LaSnSbO6 (P312) by r2SCAN meta-GGA => lattice thermal conductivity along a at 300 K by the Boltzmann equation in r2SCAN 9.42 W/(m K), lattice thermal conductivity along b at 300 K by the Boltzmann equation in r2SCAN 9.42 W/(m K), lattice thermal conductivity along c at 300 K by the Boltzmann equation in r2SCAN 6.41 W/(m K), free path beyond which half of the heat is carried at 300 K by the Boltzmann equation in r2SCAN 31.2 nm, mean lattice thermal conductivity with one isotope of each element at 300 K by the Boltzmann equation in r2SCAN 8.47 W/(m K), share of the heat-carrying phonons' scattering that is by four-phonon collisions at 300 K by the Boltzmann equation in r2SCAN 4.0 %